First-principles data

the Ba-Au-Ga compound BaAu3Ga (P4/nmm) was studied in r2SCAN, where its volume of the unit cell (10 atoms) equals 237.1 Å³.